Simulation summary

| formula | symmetry | theory | result |
|---|---|---|---|
| Al$_{3}$GaP$_{3}$As | Cm | LDA | unit cell volume 330.1 Å³; number of formula units Z 2; volume per atom 20.63 Å³ |
| ordered In$_{0.4}$Ga$_{0.6}$N | I$\bar{4}$m2 | r²SCAN | cell volume (20 atoms) 258.9 Å³ |